DFT results

Q: What does r²SCAN shifted to the HSE06 gap + SOC give for TlBi3O4Br2 (Amm2)?
A: The n_∞ is 2.40, the ε_∞ is 5.76, the n(589 nm) is 2.57, the long-wavelength birefringence is 0.171, the Δn at 589 nm is 0.210 and the direct absorption onset at α = 1 μm⁻¹ is 2.61 eV.

Task: estimate the PBEsol result for Ca2BiSbO6 (R3).
Answer: ε_∞ (isotropic average) 4.963, polarization-averaged long-wavelength refractive index 2.228 and birefringence Δn (n_e − n_o) -0.006